Calculated properties

Ga<sub>5</sub>P<sub>3</sub>Se<sub>3</sub> (Pmm2, no. 25), P<sub>i</sub>
functional: r2SCAN with HSE06 band edges
remark: further charges may be stable
transition level above valence band (+1/-1): 0.79 eV
transition level below conduction band (+1/-1): 0.80 eV

MgSnP2 (I-42d), Sb on Sn's site
functional: HSE06
transition level above valence band (+1/0): 1.64 eV
transition level below conduction band (+1/0): 0.46 eV
transition level above valence band (0/-1): 2.00 eV
transition level below conduction band (0/-1): 0.09 eV